{"compound": "NaCl (sodium chloride)", "method": "HSE06@PBE", "computed direct gap E_g,dir [eV]": 6.494, "experimental value": "band gap 8.5 eV (NaCl type)"}
{"compound": "OsS2", "space_group": "Pnnm", "method": "PBE0", "computed direct gap E_g,dir [eV]": 1.751}